| compound | space group | theory | result |
|---|---|---|---|
| orthorhombic HfOsP | #62 | r²SCAN | ρ 14.69 g cm⁻³; energy relative to competing phases -8 meV per atom; cohesive energy E_c 6.92 eV/atom; electronic DOS g(E_F) 0.47 per eV per atom |
| trigonal Li₅Cu₃Re₈O₃₂ | #143 | r²SCAN | ρ 2.12 g cm⁻³; energy relative to competing phases 38 meV per atom; cohesive energy E_c 5.31 eV/atom |
| orthorhombic Mg₂Pt₂Ga | #71 | PBE | ρ 9.50 g cm⁻³; energy relative to competing phases -4 meV per atom; cohesive energy E_c 4.12 eV/atom; electronic DOS g(E_F) 0.31 per eV per atom |
| KDy2NiO5 | P21/c | r2SCAN+U | ρ 7.22 g cm⁻³ |